DFT results

Compound, Symmetry, Theory, θD [K], measured
NaTl-type InLi, -, HSEsol, 259, -
K3Mo10O30, C2/m, HSE06+D3, 408, "K0.30MoO3 (alloy, C2/m): Debye temperature 320 K (calorimetric, low-temperature specific heat)"
orthorhombic CaMn2O4, "Pbcm, orthorhombic", HSE06+D3, 636, -